With the Bethe-Salpeter equation (on r2SCAN's bands), we obtain for Zr2HS3Br3 in Cm, No. 8 a singlet–triplet exchange splitting of the lowest exciton of 110.9 meV, a Bethe-Salpeter binding energy E_b of the first singlet exciton of 0.490 eV and an energy of the first bright exciton relative to the lowest singlet exciton of 203 meV.